Computed values

triclinic C$_{12}$H$_{16}$Cl$_{2}$CuN$_{4}$O$_{2}$ (space group No. 2) / optPBE-vdW (remark: other calculations of this phase find no net moment) / net magnetic moment per f.u. 1.00 μB
monoclinic AgLaO$_{2}$ (space group No. 14) / r2SCAN / net magnetic moment per f.u. 0.00 μB
rhombohedral MgRb$_{3}$CsF$_{6}$ (space group No. 167) / r2SCAN / net magnetic moment per f.u. 0.00 μB
Ni2GeTe5 (space group P21/m) / r2SCAN+rVV10 / net magnetic moment per f.u. 0.00 μB
cubic Ta$_{2}$Co (space group No. 225) / PBE (remark: another spin order may be lower) / net magnetic moment per f.u. 0.62 μB
tetragonal tantalum diboride (space group No. 141) / r2SCAN / net magnetic moment per f.u. 0.00 μB
Sr2NiMoO6 (space group P21/c) / r2SCAN+U / net magnetic moment per f.u. 0.00 μB
orthorhombic NiDyGe$_{3}$ (space group No. 65) / r2SCAN (remark: 4f moments left out) / net magnetic moment per f.u. 0.00 μB
SrMg15Se8S8 (space group Fmm2) / r2SCANh / net magnetic moment per f.u. 0.00 μB
cubic cerium mononitride (space group No. 225) / HSEsol / net magnetic moment per f.u. 0.99 μB
Co2Pt2PdNi (space group P4mm) / LDA (remark: another spin order may be lower) / net magnetic moment per f.u. 5.20 μB
tetragonal AuCsCl$_{3}$ (space group No. 140) / rev-vdW-DF2 / net magnetic moment per f.u. 0.00 μB
trigonal ScSrIO$_{6}$ (space group No. 149) / r2SCAN / net magnetic moment per f.u. 0.00 μB
hexagonal Fe$_{2}$Ba$_{3}$TeO$_{9}$ (space group No. 186) / r2SCAN+U / net magnetic moment per f.u. 0.00 μB
La2Fe3 (space group P-3m1) / MS-PBEl (remark: other calculations of this phase find no net moment) / net magnetic moment per f.u. 4.03 μB
triclinic HfAg$_{2}$TlCl$_{8}$ (space group No. 2) / r2SCAN+rVV10 / net magnetic moment per f.u. 0.00 μB
hexagonal NbCsSe$_{2}$ (space group No. 187) / r2SCAN+rVV10 / net magnetic moment per f.u. 0.00 μB
monoclinic K$_{3}$SbS$_{2}$F$_{4}$ (space group No. 5) / r2SCAN / net magnetic moment per f.u. 0.00 μB
rhombohedral Co$_{2}$RhRu (space group No. 166) / RPBE (remark: another spin order may be lower) / net magnetic moment per f.u. 3.03 μB
tetragonal PdNiPt$_{8}$ (space group No. 83) / rev-vdW-DF2 (remark: another spin order may be lower) / net magnetic moment per f.u. 1.53 μB
L21 AlCo$_{2}$Zr / MS0 (remark: other calculations of this phase find no net moment) / net magnetic moment per f.u. 1.00 μB
GaMoO2 (space group P2/c) / r2SCAN / net magnetic moment per f.u. 0.00 μB
monoclinic PdHfGe (space group No. 11) / r2SCAN / net magnetic moment per f.u. 0.00 μB
tetragonal CaRbAs (space group No. 129) / r2SCAN+rVV10 / net magnetic moment per f.u. 0.00 μB